Simulation summary

At the r²SCAN level, Ba3MgO4 (space group No. 26) shows a conventional cell volume (Z = 2) of 315.2 Å³.
According to r²SCAN, α-cristobalite SiO2 (space group No. 92) has a volume of the conventional unit cell of 171.9 Å³ and a number of formula units Z of 4.
At the GGA-PBEsol level, Ge2C (space group No. 141) shows a conventional cell volume (12 atoms) of 181.7 Å³.
According to HSE, CuNbO3 (space group C2/m) has a unit-cell volume (Z = 8) of 561.8 Å³ and a volume per atom of 14.04 Å³.
According to r²SCAN, Sr3Ir3Ga8 (space group No. 71) has a conventional cell volume of 553.3 Å³ and a number of formula units Z of 2.
At the MACE-MPA-0 (machine-learned potential) level, Sr2ZrTiO6 (space group I4/m) shows a cell volume V (20 atoms) of 266.3 Å³ and a volume per atom of 13.32 Å³.
According to r²SCAN, La4InAl3 (space group Amm2) has a volume of the unit cell of 440.2 Å³ and a number of atoms in the cell of 16.
At the r²SCAN level, In8N7As (space group Cm) (remark: doubtful: the k-mesh, or the interpolation on it, may be too coarse) shows a volume of the conventional unit cell of 540.3 Å³ and a number of formula units Z of 2.
At the r²SCAN level, LTO La2CuO4 shows a unit cell volume (Z = 4) of 381.1 Å³ and a volume per atom of 13.61 Å³.
According to revPBE, zinc-blende NbN (space group F-43m) has a unit cell volume (Z = 4) of 109.7 Å³.
According to GGA-PBE, SiGe (space group No. 44) has a cell volume of 263.3 Å³, a number of formula units Z of 6 and a volume per atom of 21.94 Å³.
At the HSE level, Nb4Pd (space group C2/m) shows a unit cell volume of 171.2 Å³, a number of atoms in the cell of 10 and a volume per atom of 17.12 Å³.